{"formula": "NiRhAs6", "sg": "Pmmn", "xc": "DFT-r2SCAN", "total spin moment [μB/formula unit]": 0.00}
{"formula": "Hf3ZrCu4", "sg": "P4/mmm", "xc": "DFT (LDA)", "remark": "doubtful", "net magnetic moment per f.u. [Bohr magnetons]": 0.00}
{"formula": "Li3IrIn4", "sg": "I4/mmm", "xc": "r2SCAN+rVV10", "magnetic moment per formula unit [μB]": 0.00}
{"formula": "LiCo2GaO4", "sg": "I-42m", "xc": "PBEsol+U", "net magnetic moment [μB/formula unit]": 0.00}
{"formula": "Mn3Ni", "sg": "I4/mmm", "xc": "DFT (LDA)", "remark": "doubtful", "magnetic moment per formula unit [μB]": 0.89}
{"formula": "Na3Sm2(BO3)3", "sg": "Cm", "xc": "DFT-r2SCAN", "remark": "4f moments left out", "net moment per formula unit [μB]": 0.00}
{"formula": "Li3Mn4CuP4", "sg": "Pccm", "xc": "DFT-r2SCAN", "total moment μ_tot [μB per formula unit]": 0.00}
{"formula": "CoRu3B6", "sg": "P3m1", "xc": "DFT-PBEsol", "total spin moment per formula unit [μB]": 0.00}
{"formula": "Y3UBi4", "sg": "Pm-3m", "xc": "DFT-r2SCAN", "remark": "another spin order may be lower", "total magnetic moment per formula unit [μB]": 2.91}
{"formula": "Heusler GdCu2In", "xc": "DFT-PBE", "total spin moment [μB/formula unit]": 0.00}
{"formula": "Mg4Te3S", "sg": "Pmm2", "xc": "r2SCAN+rVV10", "total magnetic moment [μB per formula unit]": 0.00}
{"formula": "RhSi", "sg": "P21/c", "xc": "DFT-PBE", "total spin moment [μB/formula unit]": 0.00}
{"formula": "trigonal BaSi2", "sg": "P-3m1", "xc": "DFT-r2SCAN", "total moment μ_tot [μB per formula unit]": 0.00}
{"formula": "KNa3Cl4", "sg": "Pm-3m", "xc": "r2SCAN0", "magnetic moment [μB/formula unit]": 0.00}
{"formula": "Y16Hf15AsO56", "sg": "R-3m", "xc": "DFT-r2SCAN", "remark": "the magnetic order is undecided", "magnetic moment per formula unit [μB]": 1.00}
{"formula": "Pt2ScInTe5", "sg": "P3m1", "xc": "r2SCAN+rVV10", "total spin moment [μB per formula unit]": 0.00}
{"formula": "Ba2YIn2O3", "sg": "P4/nmm", "xc": "DFT-r2SCAN", "total magnetic moment [μB per formula unit]": 0.00}
{"formula": "Ba4Rh6O19", "sg": "I23", "xc": "DFT-r2SCAN", "remark": "the magnetic order is undecided", "total spin moment [μB per formula unit]": 12.00}
{"formula": "L10 MnPd", "xc": "DFT-PBE", "remark": "not the ground state", "total spin moment per formula unit [μB]": 4.45}
{"formula": "KNb2O5", "sg": "C2/m", "xc": "DFT-r2SCAN", "net moment [μB/formula unit]": 0.00}
{"formula": "Pd5Au2Hg", "sg": "I4/mmm", "xc": "DFT-PBE", "total magnetic moment [μB/formula unit]": 0.00}
{"formula": "GdNi12B6", "sg": "Cmc21", "xc": "DFT-r2SCAN", "total moment μ_tot [μB per formula unit]": 0.00}
{"formula": "Y5Si3H", "sg": "P63/mcm", "xc": "DFT-r2SCAN", "magnetic moment per formula unit [μB]": 0.00}
{"formula": "Cs2Cu2NbTe4", "sg": "C222", "xc": "r2SCAN+rVV10", "magnetic moment per formula unit [μB]": 0.00}
{"formula": "Sr9Sn3O2", "sg": "P-3m1", "xc": "r2SCAN+rVV10", "magnetic moment [μB per formula unit]": 0.00}
{"formula": "Nb2Mo2O11", "sg": "C2/m", "xc": "DFT-r2SCAN", "net magnetic moment per f.u. [Bohr magnetons]": 0.00}
{"formula": "AgPuO4", "sg": "C2/m", "xc": "r2SCAN+U", "total magnetic moment [μB/formula unit]": 0.00}
{"formula": "CoNiPt2", "sg": "P-1", "xc": "DFT-r2SCAN", "remark": "another spin order may be lower", "total magnetic moment per formula unit [μB]": 3.66}
{"formula": "FeAs", "sg": "I41md", "xc": "r2SCAN+rVV10", "remark": "another spin order may be lower", "magnetic moment per formula unit [μB]": 2.28}
{"formula": "V2MoRu", "sg": "F-43m", "xc": "DFT-r2SCAN", "magnetic moment [μB per formula unit]": 0.01}
{"formula": "Rb2PtAs2", "sg": "Cmcm", "xc": "DFT-r2SCAN", "net magnetic moment [μB/formula unit]": 0.00}
{"formula": "SrPb3F8", "sg": "I4/mmm", "xc": "PBE0", "net magnetic moment [μB per formula unit]": 0.00}